According to GGA-PBEsol, the Cr1 Rh2 (001) surface (I4$_{1}$/amd, No. 141) (22.6 Å film) has a specific surface energy of 2.97 J/m^2.

According to GGA-PBEsol, the (11-20) surface of Co6PdNi (P3m1) (5.0 Å film) has a specific surface energy of 2.62 J/m^2.

At the r²SCAN+U level, the K2 O17 Ti8 (100) surface (C2/m, No. 12) shows a specific surface energy of 0.56 J/m^2.

According to GGA-PBEsol, the Cl6 La1 Na3 (10$\bar{1}$0) surface (R$\bar{3}$, No. 148) (8.1 Å film) (remark: doubtful: the cell, or its vacuum, may be too small for this result) has a specific surface energy of 0.17 J/m^2.

According to HSE12s, the C4 Ti3 W1 (100) surface (I4/mmm, No. 139) (4.3 Å film) (remark: doubtful: it includes the strain energy of another functional's geometry) has a specific surface energy of 1.94 J/m^2.

At the SevenNet-0 (machine-learned potential) level, the Fe2 Mn5 Ni3 (110) surface (Cmmm, No. 65) (9.3 Å film) shows a specific surface energy of 1.68 J/m^2.

At the r²SCAN level, the Al1 Au1 Sm1 (001) surface (Pnma, No. 62) (top layer Sm, then Au) shows a specific surface energy of 1.45 J/m^2.

At the r²SCAN+rVV10 level, the (0001) surface of KZnAs (P63/mmc) shows a specific surface energy of 0.57 J/m^2.

According to r²SCAN, the gamma-LiIO$_{3}$ (010) surface (top layer O, then O) has a specific surface energy of 0.38 J/m^2.

According to r²SCAN+rVV10, the (10-10) surface of trigonal Te (P3121) (ending in Te over Te and Te) has a specific surface energy of 0.23 J/m^2.

At the MS-PBEl level, the Cu3 In1 (0001) surface (P6$_{3}$/mmc, No. 194) (10.7 Å film) (remark: doubtful: it includes the strain energy of another functional's geometry) shows a specific surface energy of 1.08 J/m^2.

At the r²SCAN level, the L12 PdCu$_{3}$ (111) surface shows a specific surface energy of 1.51 J/m^2.

According to r²SCAN, the Fe5 Ga3 Ge2 (011) surface (Cmcm, No. 63) has a specific surface energy of 1.48 J/m^2.

According to r²SCAN, the (111) surface of HfNb2O7 (C2/c) has a specific surface energy of 1.01 J/m^2.

At the PET-OMAD-S (machine-learned potential) level, the Ag2 Au7 In2 (110) surface (C2/m, No. 12) (6.2 Å film) (remark: doubtful: the cells may differ in a second way, such as a distortion that only some of them made, so their differences needn't come from the stated change) shows a specific surface energy of 0.98 J/m^2.

At the optB86b-vdW level, the (11-20) surface of PdCo2NiGe2 (P3m1) (4.0 Å film) (remark: doubtful: it includes the strain energy of another functional's geometry) shows a specific surface energy of 1.67 J/m^2.